{"formula": "Cu2MgO4 (copper magnesium oxide)", "sg": "No. 141", "xc": "DFT (r2SCAN)", "⟨V_Bader⟩(Cu) [Å³]": 8.9, "⟨V_Bader⟩(Mg) [Å³]": 5.4, "⟨V_Bader⟩(O) [Å³]": 13.9}